First-principles data

Within TDDFT on the F centre (PBE0, in an embedded cluster), ordered SrSe0.2S0.8 (space group I4/mmm, No. 139) is found to have an average TD-DFT excitation energy of the F-center absorption band of 2.50 eV, a lowest F-center absorption energy (TDDFT) of 2.41 eV and a TD-DFT splitting of the F-centre absorption band of 0.14 eV.